r2SCAN predicts that Fe2Co3Ga (P-3m1) has a magnetic moment of 1.67 μ_B/atom.

r²SCAN+rVV10 gives NaBi3Se4 (Pm-3m) a magnetic moment of 0.00 μ_B/atom.

LDA gives PdNiF6 (R-3) (collinear uudd ordering) a magnetic moment of 0.00 μ_B/atom. In the lab, PdNiF6 (LiSbF6 type, R-3) shows a saturation moment per atom of 0.177 μB (4.2 K, magnetization vs 1/H).

HSE06 gives Li2IrTeSe5 (P-1) a magnetic moment of 0.00 μ_B/atom.

HSE06 predicts that MnSn2 (I4/mcm) has a magnetic moment of 1.29 μ_B/atom.

r²SCAN+U predicts that TiV2O7 (Pa-3) has a magnetic moment of 0.00 μ_B/atom.

r2SCAN predicts that CsCl-type GdCd (Pm-3m) has a magnetic moment of 3.93 μ_B/atom.

WC gives VFeCoAg (Pmmm) (remark: doubtful) a magnetic moment of 0.23 μ_B/atom.

r2SCAN predicts that LiPbRu2O8 (C2/m) has a magnetic moment of 0.25 μ_B/atom.

r2SCAN predicts that MnRu3Ir12 (P4/mmm) has a magnetic moment of 0.17 μ_B/atom.

r2SCAN predicts that AgP3O9 (C2221) has a magnetic moment of 0.00 μ_B/atom.

r²SCAN+U gives GdCu3Fe4O12 (Im-3) a magnetic moment of 0.00 μ_B/atom.

r2SCAN predicts that Sc4In2O9 (P-3c1) has a magnetic moment of 0.00 μ_B/atom.

r²SCAN+rVV10 gives Rb2Ac2USe6 (C2/m) a magnetic moment of 0.00 μ_B/atom.

r²SCAN+U+rVV10 predicts that AgMo6Br13 (P-1) has a magnetic moment of 0.00 μ_B/atom.

PBEsol gives Ca4RuO6 (R-3c) (uniaxially strained by -1.6% along [0001]) a magnetic moment of 0.18 μ_B/atom.

r2SCAN gives CaNbF6 (C2) a magnetic moment of 0.12 μ_B/atom.

r²SCAN+U+rVV10 predicts that InSnVF6 (P1) has a magnetic moment of 0.22 μ_B/atom.

r²SCAN+rVV10 predicts that CsAgNpS3 (Cmcm) has a magnetic moment of 0.50 μ_B/atom.

r2SCAN gives Na2Sn2Se5 (Pbca) a magnetic moment of 0.00 μ_B/atom.

HSE12 gives Fe7Mo6 (R-3m) a magnetic moment of 1.54 μ_B/atom.

r2SCAN gives tetragonal SrRuO3 (I4/mcm) (uniaxially strained by -1% along [001]) a magnetic moment of 0.40 μ_B/atom. In the lab, unstrained SrRuO3 (orthorhombic) shows a saturation moment per atom of 0.28 μB (low temperature).

r2SCAN predicts that Zn3In2N4 (I4/mmm) has a magnetic moment of 0.00 μ_B/atom.

r²SCAN+U predicts that CsK2Mo3F12 (R-3m) has a magnetic moment of 0.17 μ_B/atom.